Calculations on Ba$_{3}$NbFe$_{2}$S$_{9}$ [P$\bar{3}$m1] with OFR2 yield a density of states within about 0.4 eV of the Fermi level of 0.557 states/eV per atom, a spin polarisation near the Fermi level of -33.41 % and a largest spin moment on one atom of 3.110 μB.